A15 Nb3Al (#223) / PBE / cell volume (8 atoms): 140.0 Å³
CdTe / PBEsol / unit-cell volume (Z = 4): 274.9 Å³
tetragonal TaNbSi2As2 (#99) / rev-vdW-DF2 / unit cell volume: 98.24 Å³ / number of atoms in the cell: 6
paramontroseite VO2 (#62) / MACE-MPA-0 (machine-learned potential) (remark: doubtful: it relaxed to a cell whose proportions differ from the given one's by over 8%) / cell volume V (Z = 4): 137.0 Å³ / volume per atom: 11.42 Å³